Calculated properties

* Ga4PAs2Sb [R3m]: r2SCAN lowest zone-center optical phonon frequency (negative if imaginary) 45.09 1/cm